1. In4CdP4S (R3m), +2% biaxial strain in the (0001) plane: DFT-HSE06 atomic volume 26 Å3/atom